compound  symmetry  case  functional  remark  result
monoclinic Rb2Bi2Se3O9F2  Cm, #8  barium dopant on a rubidium site (Ba_Rb), site 2a at 0.42 0 0.34, in the growth that favours it most  r2SCAN with HSE06 band edges  further charges may be stable  formation energy with Fermi level in mid gap 0.40 eV
CuGaSn2O6  R3  -  DFT-PBEsol  -  volume 11.3 Å³/atom
tetragonal In3ZnLa4  P4/mmm, #123  -  DFT-r2SCAN  -  colour CIELAB (L*) 83; colour CIELAB (a*) -5; colour CIELAB (b*) 3; colour CIELAB (C*) 6
monoclinic MgCuOF2  P2/m, #10  -  DFT-r2SCAN  -  volume 10.7 Å³/atom
orthorhombic AgC4N3  Ima2, #46  -  r2SCAN and r2SCAN+rVV10  -  refractive indices for light polarised (along a) 1.975; refractive indices for light polarised (along b) 1.627; refractive indices for light polarised (along c) 1.897
trigonal NpSrRbBr6  P-31c, #163  -  r2SCAN+rVV10  -  calculated band gap 1.91 eV
trigonal HfRh2Sr4O9  P321, #150  -  DFT-r2SCAN  -  elastic constant (C11) 176 GPa; elastic constant (C12) 67.5 GPa; elastic constant (C13) 70.0 GPa; elastic constant (C33) 256 GPa; elastic constant (C44) 43.2 GPa; elastic constant (C14) 6.5 GPa
monoclinic Cu4Ca3Si2  C2/m, #12  -  DFT-r2SCAN  -  interband ε2 (0.5 eV) 56; interband ε2 (0.75 eV) 40; interband ε2 (1 eV) 31; interband ε2 (1.25 eV) 21; interband ε2 (1.5 eV) 17; interband ε2 (2 eV) 18